DFT results

Q: What does r2SCAN+DMFT at 600 K with a fixed double counting, paramagnetic give for Co3GaGe3 (No. 2) (double counting: fixed, bands: r2scan, kelvin: 600)?
A: The DMFT spectral gap in the paramagnetic state is 0.0 eV, the DMFT mass enhancement is 1.31, the Sommerfeld constant per formula unit calculated within DMFT is 2.7 mJ/(mol K²), the largest PM-state long-lived site magnetic moment along one axis calculated with DMFT is 0.05 Bohr magnetons and the largest instantaneous local magnetic moment along one axis from DMFT is 1.38 Bohr magnetons.

Task: estimate the r2SCAN+DMFT at 600 K with a fixed double counting, paramagnetic result for ordered Ta2.5Nb0.5C2 (No. 12).
Answer: DMFT spectral gap in the paramagnetic state 0.0 eV, DMFT mass enhancement 1.00, largest instantaneous local magnetic moment along one axis from DMFT 1.63 Bohr magnetons and largest PM-state long-lived site magnetic moment along one axis calculated with DMFT 0.00 Bohr magnetons

Q: What does PBEsol+DMFT at 600 K with a fixed double counting, paramagnetic give for Cr3GeC (No. 63) (double counting: fixed, bands: pbesol, kelvin: 600)?
A: The DMFT spectral gap in the paramagnetic state is 0.0 eV, the DMFT mass enhancement is 2.10, the Sommerfeld constant per formula unit calculated within DMFT is 32.3 mJ/(mol K²), the largest PM-state long-lived site magnetic moment along one axis calculated with DMFT is 1.20 Bohr magnetons and the largest instantaneous local magnetic moment along one axis from DMFT is 2.31 Bohr magnetons.

Task: estimate the PBEsol+DMFT at 600 K with a fixed double counting, paramagnetic result for CoNiCu (No. 164) (double counting: fixed, bands: pbesol, kelvin: 600).
Answer: DMFT spectral gap in the paramagnetic state 0.0 eV, DMFT mass enhancement 1.99, Sommerfeld constant per formula unit calculated within DMFT 26.3 mJ/(mol K²), largest PM-state long-lived site magnetic moment along one axis calculated with DMFT 0.76 Bohr magnetons and largest instantaneous local magnetic moment along one axis from DMFT 1.61 Bohr magnetons

Task: estimate the PBEsol+DMFT at 600 K with a fixed double counting, paramagnetic result for NdVGe3 (P63/mmc) (remark: 4f levels left out; 4f moments left out).
Answer: DMFT spectral gap in the paramagnetic state 0.0 eV, DMFT mass enhancement 1.42, Sommerfeld constant per formula unit calculated within DMFT 9.0 mJ/(mol K²), instantaneous local moment (DFT+DMFT) 1.993 Bohr magnetons and DMFT persistent local moment 0.57 Bohr magnetons

Q: What does PBEsol+DMFT at 600 K with a fixed double counting, paramagnetic give for Lu2Ni2Al (No. 71)?
A: The DMFT spectral gap in the paramagnetic state is 0.0 eV, the DMFT mass enhancement is 1.12, the Sommerfeld constant per formula unit calculated within DMFT is 7.7 mJ/(mol K²), the largest instantaneous local magnetic moment along one axis from DMFT is 1.00 Bohr magnetons and the largest PM-state long-lived site magnetic moment along one axis calculated with DMFT is 0.10 Bohr magnetons.

Task: estimate the PBEsol+DMFT at 600 K with a fixed double counting, paramagnetic result for LaCoSi3 (I4mm).
Answer: DMFT spectral gap in the paramagnetic state 0.0 eV, DMFT mass enhancement 1.11, Sommerfeld constant per formula unit calculated within DMFT 5.0 mJ/(mol K²), instantaneous local moment (DFT+DMFT) 1.341 Bohr magnetons and DMFT persistent local moment 0.06 Bohr magnetons

Task: estimate the PBEsol+DMFT at 600 K with no U on the anions, paramagnetic result for beta-MnO2 (No. 136) (double counting: following, bands: pbesol, kelvin: 600).
Answer: DMFT spectral gap in the paramagnetic state 0.9 eV, largest PM-state long-lived site magnetic moment along one axis calculated with DMFT 2.78 Bohr magnetons and largest instantaneous local magnetic moment along one axis from DMFT 3.03 Bohr magnetons
Measurements on MnO2 (β, P42/mnm) find a band gap of 0.26 eV.